| Compound | Symmetry | System | Theory | Remark | Result |
|---|---|---|---|---|---|
| glassy InGaZnO (atomic ratio In:Ga:Zn:O = 14.3:14.3:14.3:57.1) | - | N in an interstitial position, arithmetic mean over sites | hybrid DFT (HSE06) | this method failed its lab check; a learned potential made the glass | effective correlation energy U for charge state 0 0.45 eV; effective correlation energy U for charge state -1 1.30 eV; effective correlation energy U for charge state -2 -0.93 eV |
| body-centered tetragonal In(101) on top of hexagonal BN(0001) | - | - | r2SCAN+rVV10 | - | minimum distance across the interface d_min 3.72 angstrom; interfacial dipole shift 0.468 eV |
| Mn2Ni5Sn | No. 55 | - | DFT (r2SCAN) | - | Mn 3d partial density of states at the Fermi level per eV per Mn atom 0.14; Ni 3d partial density of states at the Fermi level per eV per Ni atom 0.38; Sn 5s partial density of states at the Fermi level per eV per Sn atom 0.057; Sn 5p partial density of states at the Fermi level per eV per Sn atom 0.25 |
| YNi4Si | Cmmm | - | DFT (r2SCAN) | - | CIELAB lightness L* 82; CIELAB a* 0.00; CIE b* 7; C*_ab 7 |
| TiAuGaAl | Pmmm | - | DFT (r2SCAN) | - | ε″ (interband, 3 eV) 13; ε″ (interband, 5 eV) 12 |
| NiRhF6 | No. 225 | - | r2SCAN+U | - | magnetic moment 0.4 μB per atom |
| LaCoIrSi2 | I-4m2 | - | DFT (r2SCAN) | - | K_0 138 GPa |
| HfO2 | Pca21 | Sr on Hf's site next to Y on Hf's site | DFT (r2SCAN) | - | pairing energy ((Sr_Hf-Y_Hf)^{1-} formed from Sr_Hf^{0} + Y_Hf^{1-}, isolated defects minus complex) 0.18 eV; pairing energy ((Sr_Hf-Y_Hf)^{3-} formed from Sr_Hf^{2-} + Y_Hf^{1-}, isolated defects minus complex) -0.31 eV |
| perovskite-type Mn4C | - | uniaxial [001] strain of +3.6%, laterally clamped | DFT (r2SCAN) | - | magnetic moment 2.6 μB per atom |
| C13H13AgN4O4S | No. 2 | - | r2SCAN+rVV10 | - | ΔH_f -0.1 eV/atom |
| MoAs2 | No. 12 | biaxially strained by +0.8% in the (001) plane | DFT (r2SCAN) | - | longest As bond length in the first coordination shell 2.967 angstrom; perpendicular strain ε_⊥ along the (001) normal -0.498 % |
| BeIn2S4 | I-42m | - | hybrid DFT (HSE06) | - | calculated bandgap 2.8 eV |
| MgTa2O6 | P42/mnm | -0.8% uniaxial strain along [110] | hybrid DFT (HSE06) | - | min. optical phonon freq. at Γ (imag. as negative) 21.09 cm⁻¹ |
| La9In3C2 | P-3m1 | - | DFT (r2SCAN) | - | stiffness coefficient c11 85.7 GPa; stiffness coefficient c12 23.7 GPa; stiffness coefficient c13 22.9 GPa; stiffness coefficient c33 87.9 GPa; stiffness coefficient c44 30.8 GPa; stiffness coefficient c14 -0.1 GPa |
| BaHgS2 | No. 26 | - | r2SCANh | - | clamped-ion dielectric permittivity ε(∞) 5.62; frequency of the softest optical mode at the Brillouin-zone center 24 cm⁻¹; highest Γ-point phonon frequency including LO–TO splitting 370 cm⁻¹ |
| IrIn5 | No. 140 | neutral Ir vacancy defect, Ir-rich environment, 24 atoms per supercell | DFT (r2SCAN) | doubtful | formation energy 1.5 eV |
| Fe5Pt | Cmmm | - | DFT (r2SCAN) | - | volume-normalised absorption cross-section of a small spherical particle in water over 400–700 nm 16 μm²/μm³; volume-normalised absorption cross-section of a small spherical particle in water over 700–1350 nm 4.9 μm²/μm³ |
| Cd2BiSbAs2O10 | No. 1 | - | DFT-LDA | doubtful: it includes the strain energy of another functional's geometry | ΔH_f -1.5 eV/atom |
| Rh3CuAl2 | No. 123 | (110) slab | DFT (r2SCAN) | - | vacuum work function 4.8 eV |
| SrB2Se4 | No. 9 | - | DFT (r2SCAN) | signs depend on the cell's orientation | piezoelectric strain tensor component d11 -0.3 pC/N; piezoelectric strain tensor component d12 -4.1 pC/N; piezoelectric strain tensor component d13 -0.3 pC/N; piezoelectric strain tensor component d15 16.2 pC/N; piezoelectric strain tensor component d24 -2.9 pC/N; piezoelectric strain tensor component d26 -32.1 pC/N |
| PdCu3 contact to Si(111) | - | - | DFT (r2SCAN) | - | interfacial energy per unit area (γ_int) 0.47 J/m^2 |
| KNaAgP | No. 11 | - | r2SCAN with spin–orbit coupling | - | valence-band spin splitting 0.00 meV; linear-in-k valence-band spin-splitting parameter 0.00 eV Å; magnitude of the conduction-band spin splitting 0.00 meV; spin-splitting coefficient α_CB 0.00 eV Å |
| MgTiSb2F12 | No. 143 | - | r2SCAN, static, by perturbation theory | - | static powder d_eff 1.25 pm/V; maximum static SHG coefficient for parallel polarizations 1.74 pm/V |
| YPtCuGe2 | I-4m2 | - | DFT (r2SCAN) | metallic, and in good metals electrons carry most of the heat | B/G ratio 2.80; speed of longitudinal sound waves 4.46 km/s; transverse wave speed c_T 2.19 km/s; mean acoustic wave velocity 2.46 km/s; T_Debye 282 K; κ_L,min 0.73 W/(m·K) |